Calculated properties

GaCr2VO6 (R3); HSE06; computed energy gap 3.1 eV
tetragonal PdO, free holes; r2SCAN with spin–orbit coupling (remark: The undoped crystal's own electrons and holes change the coefficient by 10 μV/K or more up to 10²¹ per cm³ at 300 K, up to 10²¹ at 600 K and up to 10²¹ at 900 K, and the second set's often at heavier doping and lower temperature too. Those values hang on the overlap, and on giving electrons and holes the same relaxation time. r2SCAN can close a real gap); (PF/τ)_max (300 K) 11 ×10¹⁰ W/(m K² s); (PF/τ)_max (600 K) 18 ×10¹⁰ W/(m K² s); (PF/τ)_max (900 K) 20 ×10¹⁰ W/(m K² s)
MgCrP2O7 (P-1); HSE06; computed minimum direct energy gap 4.31 eV
MgGa2SnAs4 (I-42m), at a temperature of 600 K; r2SCAN+rVV10; lattice thermal conductivity along the a axis within a single 100 nm grain 4.0 W/(m·K); intragrain lattice thermal conductivity along b for a grain size of 100 nm 4.0 W/(m·K); intragrain lattice thermal conductivity along c for a grain size of 100 nm 3.5 W/(m·K)
Sr3La4O9 (Cc); r²SCAN (remark: without LO-TO splitting); highest optical phonon frequency at Γ 514 cm^-1
L12 VRh3; r²SCAN; elastic stiffness constant C11 444 GPa; elastic stiffness constant C12 198 GPa; elastic stiffness constant C44 212 GPa
Zr4GaAsN2 (P-6m2); r²SCAN; Zr 4d partial density of states at the Fermi level per eV per Zr atom 0.53; Ga 4s partial density of states at the Fermi level per eV per Ga atom 0.031; Ga 4p partial density of states at the Fermi level per eV per Ga atom 0.34; As 4s partial density of states at the Fermi level per eV per As atom 0.013; As 4p partial density of states at the Fermi level per eV per As atom 0.080; N 2p partial density of states at the Fermi level per eV per N atom 0.061
WC (10-10) (P-6m2) on top of InGaAs2 (112) (P-4m2) [zincblende (110)]; r2SCAN+rVV10; shortest interatomic distance across the interface 1.97 angstrom; interfacial dipole energy 1.26 eV
Rb2NbSeBrCl4 (I4mm); r2SCAN+D3(BJ)-ATM (remark: doubtful); electron band mass 2.02 m₀
Pt2IrSe6 (C2/m); r2SCAN+rVV10; width of the photon-energy range with hyperbolic dispersion 0.00 eV; absorptive part ε2 of the interband dielectric function averaged from 800 to 2500 nm 13
Rb2PbCl6 (Fm-3m); r2SCAN+rVV10; cv at 298 K 0.364 kJ/(kg K)
La3Rh8Bi (R3m); r²SCAN; CIELAB lightness L* 80; redness (a*) 2; yellowness (b*) 2; CIE 1976 a,b chroma 3
Hf3GeB (Cmcm); r²SCAN; B 2p orbital occupancy per atom 2.6; mean energy of the filled boron 2p states measured from the Fermi level -2.24 eV
ordered In0.25Ga0.75S (R3m); r2SCAN+D4; harmonic mean of the directional hole effective masses 0.449 m₀
Ti2Mn3Ge (P63/mmc), double counting: fixed, bands: pbesol, kelvin: 600; PBEsol+DMFT at 600 K with a fixed double counting; smaller of the magnetic-ion shares of the valence and conduction band edge states in DMFT, taken as 0 when no gap exists or a wide band sets it 0.00 %
HfZr2 (P6/mmm), (10-10) surface, 12.9 Å film; PBEsol; computed energy gap 0.0 eV [experimental value: bulk HfZr2 (phase not stated): band gap 0 eV (a metal, no gap)]
Te2O3F2 (P-1); r2SCAN+rVV10 shifted to the HSE06 gap; optical absorption edge at 1 μm⁻¹ (direct transitions only) 4.82 eV; computed optical absorption onset relative to Eg 0.16 eV; optical absorption edge at 10 μm⁻¹ (direct transitions only) 5.00 eV; α_dir(589 nm) 0.00 per μm; ideal solar conversion efficiency of a 0.5 micron thick PV cell without phonon-assisted absorption 0.0 %
AuSbS2 (C2/c); r²SCAN; bandgap (r2SCAN, SOC not included) 1.22 eV
Ca2CuO4 (I4/mmm), at the lattice parameters of Sr2CuO4; r²SCAN; lowest optical phonon frequency at Γ (imaginary shown as negative) 77.61 cm^-1
CsSn (I41/acd); r²SCAN; mean Bader effective charge QB of Cs 0.69 e; mean Bader effective charge QB of Sn -0.69 e
Ag2NbV2S6 (P-1); r²SCAN; AFM ordering temperature (TN) 207 K; mean-field estimate of the ordering temperature 469 K
Hf4Au2Zn (Cmmm); r²SCAN; ρ 14.64 g cm⁻³; formation energy ΔEcp relative to the most competing phases 151 meV per atom; E_coh 5.15 eV/atom; density of states at the Fermi level 0.93 per eV per atom
baddeleyite-type HfO2, copper-nitrogen pair (Cu_{i}–N_{O}); r²SCAN (remark: N_O–Cu_i(+5) may not be converged); (5+/4+) CTL above the VBM -0.27 eV
K3AgMn2Br9 (P-3m1); r2SCAN+U+rVV10; NN Mn–Br separation 2.58 angstrom; NN Ag–Br separation 2.71 angstrom; NN K–Br separation 3.70 angstrom